Calculations on RuNb₂ (space group Fmmm, #69) with LDA yield a cell volume (12 atoms) of 191.4 Å³. Calculations on KAuPaTe3 (space group Cmcm) with r²SCAN+rVV10 yield a cell volume (24 atoms) of 777.4 Å³. With PET-MAD-S 1.6 (machine-learned potential), we obtain for Ta₃P₅ (space group Cmcm, #63) a cell volume (Z = 4) of 601.9 Å³ and a volume per atom of 18.81 Å³. Calculations on MnK₂PoO₆ (space group Fm3̄m, #225) with PBE+U yield a cell volume (Z = 4) of 542.8 Å³ and a volume per atom of 13.57 Å³. Calculations on GaAlIn₂P₄ (space group P3m1, #156) with PET-OMAD-S (machine-learned potential) yield a cell volume of 182.3 Å³, a number of formula units Z of 1 and a volume per atom of 22.79 Å³. With r²SCAN+rVV10, we obtain for Eu3Be3AsP2 (space group P-62m) a cell volume of 164.2 Å³, a number of formula units Z of 1 and a volume per atom of 18.24 Å³. With PBEsol, we obtain for CuCa₃Sr (space group Pm3̄m, #221) a cell volume (5 atoms) of 183.8 Å³ and a volume per atom of 36.75 Å³. Calculations on Zn₂HgCdSe₃Te (space group P1, #1) with r2SCAN yield a cell volume (8 atoms) of 217.1 Å³. With r²SCAN+rVV10, we obtain for Tl₂Sr₃I₂ (space group I4/mmm, #139) a cell volume (14 atoms) of 494.6 Å³ and a volume per atom of 35.33 Å³. Calculations on GaPd (space group P2₁3, #198) with LDA yield a cell volume of 113.0 Å³ and a number of formula units Z of 4. With r²SCAN+rVV10, we obtain for BeTl₂SiTe₄ (space group I4̄2m, #121) a cell volume (Z = 2) of 467.7 Å³ and a volume per atom of 29.23 Å³. Calculations on HfTi₂CrN₄ (space group Cm, #8) with PBEsol yield a cell volume (16 atoms) of 153.9 Å³. Calculations on Zn4Te3Se (space group I4mm) with rVV10 yield a cell volume (16 atoms) of 432.7 Å³. With PBEsol, we obtain for AgAl₅ (space group Pmma, #51) a cell volume of 197.9 Å³ and a number of atoms in the cell of 12. With LAK, we obtain for SnAu₂Y (space group Fm3̄m, #225) a cell volume of 362.9 Å³, a number of atoms in the cell of 16 and a volume per atom of 22.68 Å³. With PBEsol, we obtain for AuAgCo₂Ca₂Ge₄ (space group C222, #21) (remark: not the ground state) a cell volume (Z = 2) of 356.7 Å³.